Calculated properties

According to r²SCAN, a Ba$_{6}$Y$_{2}$Ti$_{4}$O$_{17}$(10$\bar{1}$0) slab (P6$_{3}$/mmc, no. 194) (terminated by 2 O (out of Ba$_{4}$Ti$_{4}$O$_{6}$) over 2 O, Ba$_{4}$Ti$_{4}$O$_{4}$ (out of Ba$_{4}$Ti$_{4}$O$_{6}$) and 8 O, from the bulk band edges) has an E$_{vac}$ − E$_{VBM}$ of 5.83 eV.

According to r²SCAN+U, the (1-11) surface of SnW3(PO4)6 (P1) (ending in O over O and O, from the bulk band edges) has an E$_{vac}$ − E$_{VBM}$ of 7.38 eV.

At the r²SCAN+rVV10 level, an In$_{2}$MoO$_{6}$(110) slab (P4$_{2}$/mnm, no. 136) shows an E$_{vac}$ − E$_{VBM}$ of 7.29 eV.

At the r²SCAN+rVV10 level, the (0001) surface of Sb2Te3 (P-3m1) shows an E$_{vac}$ − E$_{VBM}$ of 5.12 eV.

According to r²SCAN+rVV10, the (170) surface of ZrS3 (Cmcm) (ending in S over S, S, Zr, S and Zr, from the bulk band edges) has an E$_{vac}$ − E$_{VBM}$ of 6.07 eV.

According to r²SCAN, a β-Na$_{2}$CuP$_{2}$O$_{7}$(001) slab (terminated by half a layer of CuO$_{2}$ over O, from the bulk band edges) has an E$_{vac}$ − E$_{VBM}$ of 6.48 eV.

At the HSE level, a ZrO$_{2}$(001) slab (P4$_{2}$/nmc, no. 137) (terminated by O over Zr, from the bulk band edges) shows an E$_{vac}$ − E$_{VBM}$ of 8.92 eV.

According to r²SCAN+rVV10, a MoTe$_{3}$O$_{9}$(10$\bar{1}$0) slab (P31c, no. 159) has an E$_{vac}$ − E$_{VBM}$ of 6.70 eV.

According to HSE, a K$_{3}$AuO(210) slab (Pm$\bar{3}$m, no. 221) (terminated by K$_{2}$O over KAu, from the bulk band edges) has an E$_{vac}$ − E$_{VBM}$ of 3.22 eV.

According to r²SCAN, a PdAs$_{2}$O$_{6}$(0001) slab (P$\bar{3}$1m, no. 162) has an E$_{vac}$ − E$_{VBM}$ of 5.94 eV.

At the r²SCAN+rVV10 level, the (10-10) surface of Na6MnTe4 (P63mc) (ending in Na over 2 Na, from the bulk band edges) shows an E$_{vac}$ − E$_{VBM}$ of 3.79 eV.

According to r²SCAN, a Ca$_{7}$SiN$_{6}$(112) slab (Pbcn, no. 60) has an E$_{vac}$ − E$_{VBM}$ of 2.19 eV.